Crystal  Space group  System  Method  Result
Cu₂HfO₅  P1  -  r2SCAN  mass per unit volume 7.35 g cm⁻³; energy above the convex hull of competing phases 146 meV/atom; cohesive energy 5.21 eV per atom
CaHfS₃  Pnma  -  r2SCAN + SOC  Seebeck coefficient S of the undoped material at 900 K -216 μV K⁻¹
Mg₂BN₂Br  -  (010)-oriented slab, with a thickness of about 10 Å  HISS  theoretical direct band gap 4.044 eV
black ZnP₂  -  N_P, 4e position (0.08, 0.74, 0.89), grown under conditions most conducive to this defect  r2SCAN with HSE06 band edges  E_form at the VBM (q = +2) 2.13 eV; E_form at the VBM (q = +1) 1.42 eV; E_form at the VBM (q = 0) 1.33 eV; E_form at the VBM (q = -1) 3.28 eV; E_form at the VBM (q = -2) 4.79 eV
F-43m CdTe(110) on P213 RuGe(110)  -  -  r2SCAN+rVV10  ideal work of separation 1.41 J m-2; shortest interatomic distance across the interface 2.69 Å; interface dipole -0.71 eV
Gd₂Ti₀.₅Sn₁.₅O₇  Fd-3m  random mixed crystal  HSE06  theoretical bandgap 4.7 eV
BaSnOTe  Pnma  -  r2SCAN+rVV10 and r2SCAN  mean polar LO phonon energy 21 meV
Mn₃Ni  Pmmn  -  r2SCAN  shortest Mn–Ni distance 2.54 Å; closest Mn–Mn contact distance 2.59 Å
Ho5Ir3  P63/mcm  -  r2SCAN  volume per atom 23 Å³/atom
YZr2As3  Immm  -  r2SCAN  ρλ along the worst axis 18.9 ×10⁻¹⁶ Ω m²
CaYbSe₂  R-3m  temperature: 300  HSE06  lattice thermal conductivity along the most conductive direction at 300 K from the Boltzmann transport equation with HSE06 4.50 W/(m K); HSE06-BTE average κ_lat at 300 K with no isotope scattering 4.33 W/(m K); four-phonon scattering fraction for heat-carrying phonons at 300 K (BTE, HSE06) 9.8 %; MFP below which phonons contribute 50% of κ_lat at 300 K (HSE06, BTE) 21.4 nm; κph(300 K) along a from HSE06 Boltzmann transport calculations 4.50 W/(m K); κ_lat along the b axis at 300 K from the phonon Boltzmann equation in HSE06 4.50 W/(m K)
thortveitite-type Cu₂As₂O₇  -  -  r2SCAN shifted to the HSE06 gap  refractive index extrapolated to infinite wavelength 1.84; optical dielectric constant 3.38; RI at 589 nm 1.88; Δn (long-wavelength limit) 0.176; refractive-index anisotropy at 589 nm 0.202; Abbe number Vd 28